DFT results

When hexagonal Mn₂Mo₃O₈ [P6₃mc] is calculated with BLYP, the net spin moment is 0.00 μB per atom.
Measurements on GdFe2 (Fd-3m) find a saturation moment per atom of 1.2 μB (C15 Laves (MgCu2 type)). When C15 GdFe₂ is calculated with PBE+D3, the net spin moment is 1.34 μB per atom.
We ran DFT (r2SCAN) on Ti2WPt3 [P3m1] and found that its net spin moment is 0.27 μB per atom.
We ran rMS-RPBEl on D03 Fe₃Ga [Fm-3m] (pressurized to 6 GPa) and found that its net spin moment is 1.67 μB per atom.
We ran r²SCAN+U on rhombohedral BiFe(BO₃)₂ [R-3] and found that its net spin moment is 0.00 μB per atom.
We ran r²SCAN+rVV10 on tetragonal Ba₂Zr₆PCl₁₇ [I4/m] and found that its net spin moment is 0.00 μB per atom.
When orthorhombic CaNi₂O₃ [Pmmn] (constrained to the CaCu₂O₃ lattice) is calculated with DFT (r2SCAN), the net spin moment is 0.24 μB per atom.
We ran DFT (PBEsol) on the (100) tetragonal FePtNi₂ surface [I4/mmm] (7.3-Å-thick slab) and found that its net spin moment is 1.20 μB per atom.
We ran r²SCAN+rVV10 on CsCeTeSe [P-3m1] and found that its net spin moment is 0.00 μB per atom.
When orthorhombic NiAgPt [Imma] (pressurized to 4.5 GPa) is calculated with hybrid DFT (HSE06), the net spin moment is 0.32 μB per atom.
When triclinic CaFeSi₂O₆ [P-1] is calculated with r²SCAN+U, the net spin moment is 0.40 μB per atom.
When orthorhombic EuPt [Cmcm] is calculated with PBEsol+SOC, the net spin moment is 3.38 μB per atom.